First-principles data

At the PET-OMat-S (machine-learned potential) level, YAu4In in F-43m shows a unit cell volume (Z = 4) of 497.5 Å³ and a volume per atom of 20.73 Å³.
At the r2SCAN+SOC level, NiAs-type SnCu in P63/mmc, #194 shows a volume of the conventional unit cell of 74.30 Å³ and a number of formula units Z of 2.
According to SCAN, Ag2NbSbO6 in C2/m, #12 has a volume of the unit cell of 565.2 Å³ and a number of atoms in the cell of 40.
According to r2SCAN, LiBa3P in P-6m2 has a unit cell volume (Z = 1) of 214.3 Å³.
At the MACE-MPA-0 (machine-learned potential) level, BaPbCu4O4 (barium lead copper oxide) in I-4m2, #119 shows a conventional cell volume of 324.7 Å³ and a number of atoms in the cell of 20.
According to revPBE, spinel ZnGa2O4 in Fd-3m has a conventional cell volume of 615.4 Å³, a number of atoms in the cell of 56 and a volume per atom of 10.99 Å³.
According to PBEsol, intermetallic VSn2 in Fddd, #70 has a volume of the unit cell (48 atoms) of 942.6 Å³.
At the r2SCAN level, Y3BiO6 (yttrium bismuth oxide) in Cmc21, #36 shows a cell volume (40 atoms) of 578.0 Å³ and a volume per atom of 14.45 Å³.
According to LDA, CrGe2 (chromium germanide) in I4/mmm, #139 has a unit-cell volume of 78.19 Å³ and a number of formula units Z of 2.
According to r2SCAN, intermetallic MgPtGa2 in Cmcm, #63 has a unit cell volume (Z = 4) of 272.3 Å³.
At the r2SCAN+D3(BJ) level, downeyite (SeO2) shows a volume of the conventional unit cell (Z = 8) of 352.0 Å³ and a volume per atom of 14.67 Å³.
At the r2SCAN level, LiSr4CeCd4As7 in P63/mmc, #194 shows a unit cell volume of 888.4 Å³ and a number of atoms in the cell of 34.
At the PBEsol level, hexagonal VB2 shows a unit-cell volume of 22.98 Å³ and a number of formula units Z of 1.
According to r2SCAN, intermetallic Sr4Au3 in I-43d, #220 has a conventional cell volume of 889.3 Å³ and a number of atoms in the cell of 28.
At the r2SCAN level, ThO (thorium oxide) in Fm-3m, #225 shows a unit cell volume of 131.3 Å³ and a number of formula units Z of 4.
At the r2SCAN level, CaIrGe2 (calcium iridium germanide) in Immm, #71 shows a cell volume V (32 atoms) of 618.9 Å³.
At the PBE+D3(BJ) level, HfPtTe4 in P2/m shows a cell volume V (Z = 1) of 161.8 Å³.
According to PET-OMAD-S (machine-learned potential), Na2HfWO6 (sodium hafnium tungsten oxide) in R-3, #148 has a volume of the unit cell (hexagonal axes) of 360.0 Å³ and a number of formula units Z of 3.
At the r2SCAN level, Cu4ZnO3 (copper zinc oxide) in P21/c, #14 shows a volume of the unit cell of 796.8 Å³ and a number of atoms in the cell of 64.
At the vdW-DF-cx level, SnIn2Se2Te2 in I-4m2 shows a volume of the unit cell (14 atoms) of 412.5 Å³.
At the r2SCAN level, Cu3MoAsSe3 in R3m, #160 shows a volume of the conventional unit cell (hexagonal axes, Z = 3) of 522.7 Å³ and a volume per atom of 21.78 Å³.
According to HSE06, Cs2PbSnI6 (cesium lead tin iodide) in Fm-3m, #225 has a volume of the conventional unit cell (Z = 4) of 2012 Å³.
At the r2SCAN level, FeMoCo16 in C2/m (remark: doubtful) shows a conventional cell volume of 400.6 Å³ and a number of formula units Z of 2.
According to PET-OMat-S (machine-learned potential), Ti3Cu2Al3 in P3m1 has a unit-cell volume (Z = 1) of 127.0 Å³ and a volume per atom of 15.88 Å³.
At the PBEsol level, Sr2NbSnO6 in I4/m shows a cell volume V (20 atoms) of 273.3 Å³.
At the PET-OMAD-S (machine-learned potential) level, Y4Sb3Se in Pmm2, #25 shows a unit-cell volume (8 atoms) of 225.5 Å³.
At the SevenNet-l3i5 (machine-learned potential) level, CaLa2SnO (calcium lanthanum tin oxide) in P4/mmm, #123 shows a unit cell volume (Z = 1) of 124.9 Å³.
According to r2SCAN, CuIn3Se5 in C2221 has a volume of the unit cell (36 atoms) of 981.0 Å³.
At the HSE06 level, Cd3Hg2Te5 in I-4m2 shows a volume of the unit cell (20 atoms) of 706.8 Å³.
At the PET-MAD-S 1.6 (machine-learned potential) level, InGaO3 (indium gallium oxide) in R32, #155 shows a unit cell volume (hexagonal axes, Z = 6) of 334.3 Å³.
According to rev-vdW-DF2, Bi4Se3 in C2/m has a conventional cell volume (14 atoms) of 429.4 Å³.
According to PBE+D3(BJ), In3GaSe4 (indium gallium selenide) in P3m1, #156 has a conventional cell volume of 225.7 Å³ and a number of atoms in the cell of 8.